Calculated properties

Q: What does HSE give for AgAuCuTaTe$_{4}$ (P222)?
A: The volume of the conventional unit cell is 247.4 Å³ and the number of formula units Z is 1.

Task: estimate the r2SCAN+SOC result for ScIrGa$_{2}$ (Cmcm).
Answer: cell volume V (16 atoms) 267.3 Å³

Task: estimate the SOGGA result for ordered In$_{0.8}$Al$_{0.2}$As$_{0.4}$Sb$_{0.6}$ (Imm2).
Answer: conventional cell volume (20 atoms) 609.9 Å³

Q: What does r²SCAN give for zinc-blende SiGe?
A: The cell volume is 171.7 Å³, the number of formula units Z is 4 and the volume per atom is 21.46 Å³.

Task: estimate the PBEsol+D3 result for BaSrBiF (P4/nmm).
Answer: unit cell volume 245.0 Å³ and number of formula units Z 2

Q: What does GGA-PBE give for VMoN2 (P-6m2)?
A: The unit-cell volume is 37.64 Å³, the number of formula units Z is 1 and the volume per atom is 9.410 Å³.

Q: What does r²SCAN give for CuZnP$_{2}$O$_{7}$ (C2/m) (remark: not the ground state)?
A: The unit-cell volume is 475.7 Å³, the number of atoms in the cell is 44 and the volume per atom is 10.81 Å³.

Q: What does GGA-PBEsol give for CsSiN (P4/nmm)?
A: The unit cell volume is 183.6 Å³, the number of formula units Z is 2 and the volume per atom is 30.59 Å³.

Q: What does r²SCAN give for Au5Zn4Sn (P4/mmm)?
A: The volume of the conventional unit cell is 169.0 Å³ and the number of atoms in the cell is 10.

Q: What does r²SCAN give for YZrNi$_{2}$H$_{6}$ (Amm2)?
A: The conventional cell volume (20 atoms) is 170.0 Å³.

Task: estimate the GFN1-xTB (tight binding) result for Al$_{2}$PAs (P3m1).
Answer: cell volume V 257.7 Å³ and number of formula units Z 3

Q: What does MACE-MPA-0 (machine-learned potential) give for ordered CaTe$_{0.2}$Se$_{0.8}$ (Immm)?
A: The unit cell volume (20 atoms) is 556.4 Å³ and the volume per atom is 27.82 Å³.

Q: What does r2SCAN+D3 give for Mn5Si3-type Zr5Si3 (P63/mcm)?
A: The unit cell volume (16 atoms) is 303.8 Å³.

Q: What does MACE-MPA-0 (machine-learned potential) give for ilmenite-type LiAsO$_{3}$?
A: The unit-cell volume (hexagonal axes) is 303.5 Å³, the number of atoms in the cell is 30 and the volume per atom is 10.12 Å³.

Task: estimate the DFT-LDA result for In$_{3}$NAs$_{2}$ (P3m1).
Answer: unit-cell volume (Z = 1) 137.9 Å³

Q: What does SevenNet-0 (machine-learned potential) give for WVSiN (Pmm2)?
A: The unit cell volume is 50.15 Å³ and the number of formula units Z is 1.